We ran r2SCAN+rVV10 on Ag(111)/Ti6O(0001) and found that its ideal work of separation (W_sep) is 3.39 J/m², its smallest cross-interface atomic separation is 2.85 Å and its work function of the film minus that of the substrate is -0.190 eV.
We ran r2SCAN meta-GGA on FrMgAlF6 [Imma] and found that its ΔH_f is -3.74 eV/atom.
When Ge5SSe2Te2 [R-3m] is calculated with DFT (PBEsol), the bulk modulus B_0 is 63 GPa.
We ran r2SCAN meta-GGA on NiPd2 [I4/mmm] and found that its real part of the relative permittivity at 633 nm is -15 and its optical dielectric constant (imaginary part, 633 nm) is 19.
When BaSb2O6(10-12)/NaCl(100) is calculated with r2SCAN+rVV10, the ideal work of separation (W_sep) is 0.523 J/m², the smallest cross-interface atomic separation is 2.25 Å and the interface dipole potential step ΔV is 0.533 eV.
We ran vdW-DF-cx on MoPt2Zn [P4/mmm] and found that its ΔH_f is -0.50 eV/atom.
When C7H5AlCl2O2 [P-1] is calculated with r2SCAN+rVV10, the elastic modulus c11 is 17.3 GPa, the elastic modulus c12 is 9.7 GPa, the elastic modulus c13 is 5.2 GPa, the elastic modulus c22 is 19.7 GPa, the elastic modulus c23 is 6.4 GPa and the elastic modulus c33 is 21.3 GPa.
We ran r2SCAN meta-GGA on BaCu5In2 [Immm] and found that its Ba-5d N(E_F) per eV per Ba atom is 0.65, its Cu-3d N(E_F) per eV per Cu atom is 0.091, its In-5s N(E_F) per eV per In atom is 0.087 and its In-5p N(E_F) per eV per In atom is 0.67.